Calculated properties

AuAsSe (Pca2_1) / r²SCAN+rVV10 and r²SCAN / maximum longitudinal piezoelectric stress coefficient 0.24 C m⁻² / piezoelectric coefficient d_33 maximized over crystal orientation 3.1 pC/N / maximum shear piezoelectric coefficient d 7.6 pC/N / magnitude of the hydrostatic piezoelectric strain constant 2.4 pC/N / effective g_33 along the optimum direction 16.0 mV m/N / highest electromechanical coupling constant K² (thickness mode) 0.2 %
MgTi3O4 (Pnma) / r²SCAN+U / maximum local magnetic moment 0.54 μ_B / volume magnetization μ_0M 0.00 T / energy of the lowest non-ferromagnetic order relative to the ferromagnetic state -41 meV per magnetic atom
BaCsP (Pnma) / r2SCAN / bulk modulus B_0 22 GPa
Pt3NdB (P4mm) / r²SCAN + spin-orbit coupling (remark: The undoped crystal's own electrons and holes change the coefficient by 10 μV/K or more up to 10²¹ per cm³ at 300 K, up to 10²¹ at 600 K and up to 10²¹ at 900 K, and the second set's often at heavier doping and lower temperature too. Those values, of which some even have their sign reversed, hang on the overlap, and on giving electrons and holes the same relaxation time. r2SCAN can close a real gap. In the DFT code and without spin-orbit coupling, HSE06 gives these bands no gap) / Seebeck coefficient along a at zero doping and T = 300 K 0 μV/K / Seebeck coefficient along a at zero doping and T = 600 K 0 μV/K / Seebeck coefficient along a at zero doping and T = 900 K 1 μV/K / Seebeck tensor component S_cc at 300 K without doping -5 μV/K / Seebeck tensor component S_cc at 600 K without doping -10 μV/K / Seebeck tensor component S_cc at 900 K without doping -13 μV/K